First-principles data

MgZnSi2P4 [No. 82] by PET-OMAD-S (machine-learned potential) => bulk modulus 82 GPa
C2H5N3OS [No. 14] by r2SCAN+rVV10 => distance to the next valence band 0.00 eV
AlB2-type scandium diboride, B vacancy diffusion, path: the easiest by r2SCAN on a learned potential's paths => migration barrier 2.21 eV
RhSn [No. 198] by r2SCAN meta-GGA => phonon energy below which half of the resistivity at 77 K lies 13 meV